First-principles data

With HSE, we obtain for YbBiO4 [I41/amd] a cell volume of 355.0 Å³ and a number of formula units Z of 4.
Calculations on ZnScInSe4 [P21/m] with r2SCAN+rVV10 yield a volume of the conventional unit cell (Z = 2) of 361.5 Å³.
With GGA-PBEsol, we obtain for AgAlGeS4 [I-4] a volume of the unit cell (14 atoms) of 298.3 Å³.
Calculations on Ta3Ag [Pm-3n] with EAM (force field) yield a unit-cell volume (8 atoms) of 149.4 Å³.
Calculations on Zr2Ag2Ga3Sn [Fmmm] with HSE yield a unit-cell volume of 591.5 Å³, a number of formula units Z of 4 and a volume per atom of 18.48 Å³.
With r2SCAN+rVV10, we obtain for SnGeBi2Se5 [R3m] a cell volume (hexagonal axes, 27 atoms) of 752.2 Å³.
With SevenNet-l3i5 (machine-learned potential), we obtain for omega-phase Ti a unit cell volume of 51.04 Å³ and a number of atoms in the cell of 3.
Calculations on CsSiPTe [P21/c] with r2SCAN+rVV10 yield a unit cell volume (16 atoms) of 490.4 Å³ and a volume per atom of 30.65 Å³.